crystal & space group & theory & result \\
\hline
BaLaAuS3 & Pnma & r²SCAN+rVV10 & field gradient Vzz (Ba) 1.11 ×10²¹ V/m²; quadrupole coupling size (Ba) 6.34 MHz; highest NQR line (Ba) 3.18 MHz; field gradient Vzz (La) 6.22 ×10²¹ V/m²; field gradient's asymmetry (La) 0.47 \\
Sc$_{4}$Pd$_{2}$CuAl & R-3m & DFT-r2SCAN & field gradient Vzz (Pd) -0.02 ×10²¹ V/m²; field gradient Vzz (Cu) 0.66 ×10²¹ V/m²; field gradient's asymmetry (Cu) 0.00; quadrupole coupling size (Cu) 3.53 MHz; highest NQR line (Cu) 1.77 MHz; field gradient Vzz (Al) -0.54 ×10²¹ V/m² \\
V$_{3}$GeC$_{2}$ & P6$_{3}$/mmc & DFT-r2SCAN & field gradient Vzz (Ge) -18.7 ×10²¹ V/m²; field gradient's asymmetry (Ge) 0.01; quadrupole coupling size (Ge) 88.6 MHz; highest NQR line (Ge) 14.8 MHz; field gradient Vzz (C) 0.27 ×10²¹ V/m²; field gradient's asymmetry (C) 0.05 \\
Li$_{2}$CePN & I4/mcm & DFT-r2SCAN & field gradient Vzz (N) -1.61 ×10²¹ V/m²; field gradient's asymmetry (N) 0.00; quadrupole coupling size (N) 0.797 MHz; highest NQR line (N) 0.598 MHz \\
C$_{15}$H$_{15}$I$_{2}$NO$_{4}$S$_{2}$ & P-1 & r²SCAN+rVV10 & field gradient Vzz (N) -11.3 ×10²¹ V/m²; field gradient's asymmetry (N) 0.05; quadrupole coupling size (N) 5.59 MHz; highest NQR line (N) 4.27 MHz \\
ZrCo2Ga3 & Cmcm & DFT-r2SCAN & field gradient Vzz (Zr) 7.47 ×10²¹ V/m²; field gradient's asymmetry (Zr) 0.89; quadrupole coupling size (Zr) 31.8 MHz; highest NQR line (Zr) 8.56 MHz; field gradient Vzz (Co) 0.97 ×10²¹ V/m²; field gradient's asymmetry (Co) 0.59 \\
BaAg2GeF8 & P2/m & DFT-r2SCAN & field gradient Vzz (Ge) 2.34 ×10²¹ V/m²; field gradient's asymmetry (Ge) 0.62; quadrupole coupling size (Ge) 11.1 MHz; highest NQR line (Ge) 1.79 MHz \\
Rb$_{2}$ScNp$_{3}$O$_{12}$ & C2/m & r²SCAN+U & field gradient Vzz (Rb) 0.40 ×10²¹ V/m²; field gradient's asymmetry (Rb) 0.09; quadrupole coupling size (Rb) 1.29 MHz; highest NQR line (Rb) 0.643 MHz; field gradient Vzz (Sc) 0.94 ×10²¹ V/m²; field gradient's asymmetry (Sc) 0.61 \\
MgVSi$_{2}$O$_{6}$ & C2/c & r²SCAN+U & field gradient Vzz (Mg) -2.50 ×10²¹ V/m²; field gradient's asymmetry (Mg) 0.08; quadrupole coupling size (Mg) 12.1 MHz; highest NQR line (Mg) 3.61 MHz; field gradient Vzz (V) 0.73 ×10²¹ V/m²; field gradient's asymmetry (V) 0.07 \\
ScAuAl$_{2}$ & Cmcm & DFT-r2SCAN & field gradient Vzz (Sc) 2.05 ×10²¹ V/m²; field gradient's asymmetry (Sc) 0.83; quadrupole coupling size (Sc) 10.9 MHz; highest NQR line (Sc) 2.17 MHz; field gradient Vzz (Al) 0.77 ×10²¹ V/m²; field gradient's asymmetry (Al) 0.22 \\
Ac3ZnFe2O9 & P-3m1 & r²SCAN+U & field gradient Vzz (Zn) -0.19 ×10²¹ V/m²; field gradient's asymmetry (Zn) 0.00; quadrupole coupling size (Zn) 0.554 MHz; highest NQR line (Zn) 0.166 MHz; field gradient Vzz (Fe) 0.25 ×10²¹ V/m²; field gradient's asymmetry (Fe) 0.00 \\
Ba2Mn3As2O2 & I4/mmm & DFT-r2SCAN & field gradient Vzz (Ba) -2.96 ×10²¹ V/m²; field gradient's asymmetry (Ba) 0.06; quadrupole coupling size (Ba) 16.9 MHz; highest NQR line (Ba) 8.45 MHz; field gradient Vzz (As) 1.15 ×10²¹ V/m²; field gradient's asymmetry (As) 0.26 \\